AuRu(PO4)2 [P-1] was studied in DFT (r2SCAN), where its compression modulus equals 66 GPa.

Within hybrid DFT (HSE06), LaCuAl2Ga [I4mm] (-3% biaxial strain in the (001) plane) is found to have a lowest optical-branch frequency at the BZ center (negative for an imaginary mode) of 108.0 cm-1.

Y2NiCu3Al4 [P-4m2] was studied in DFT (r2SCAN), where its N(EF) equals 0.52 per eV per atom.

Within r2SCAN+rVV10, GaPSe3S [P1] is found to have an avg. Bader charge (Ga) of 1.11 e, an avg. Bader charge (P) of 0.77 e, an avg. Bader charge (Se) of -0.39 e and an avg. Bader charge (S) of -0.71 e.

Within DFT (r2SCAN), Sc4PSeS2 [P2/m] is found to have a volume of 18.6 Å³ per atom.

Within DFT (r2SCAN), CuNbN2 [R-3m] is found to have a compression modulus of 211 GPa.

Pd3Te2 [Cmcm] was studied in DFT (r2SCAN), where its shear modulus of elasticity equals 26.0 GPa, its Young modulus equals 72.4 GPa, its Poisson's ratio (μ) equals 0.39, its density equals 9.62 g/cm³, its B equals 113 GPa and its universal anisotropic index equals 0.18. In experiments on Pd3Te2 (Cmcm), the density is 9.87 g/cm³ (Rh3Te2 type, X-ray density, X-ray diffraction).

Within DFT (r2SCAN), YNi4B [P6/mmm] (at 2.5 GPa) is found to have an a-axis length of 4.926 Å, a length of lattice vector c of 6.853 Å, a density of 7.716 g/cm³, a mean NN distance of 2.227 Å, a smallest first-neighbour distance of boron of 2.017 Å and a longest B bond length in the first coordination shell of 2.017 Å.

AuIn8Bi2 [C2/m] was studied in DFT (r2SCAN), where its ρλ product along the least favorable axis equals 34.3 ×10⁻¹⁶ Ω m².

Within DFT (r2SCAN), Zn2Si2As3P [C2] is found to have a bulk-to-shear modulus ratio of 1.58, a longitudinal elastic wave velocity (vl) of 5.81 km/s, a transverse sound velocity of 3.41 km/s, an average acoustic velocity of 3.78 km/s, a Debye temperature θD of 409 K and an amorphous limit of the lattice thermal conductivity of 0.93 W m⁻¹ K⁻¹.

an AgCd2AlO4(001) slab [I-42m] (top layer a half-occupied layer of Cd, then 2 O, from the bulk band edges) was studied in DFT (r2SCAN), where its surface ionization potential (IP) equals 5.00 eV.

Mn2FeGe [Cmcm] was studied in DFT (r2SCAN), where its formation energy equals -0.10 eV atom⁻¹.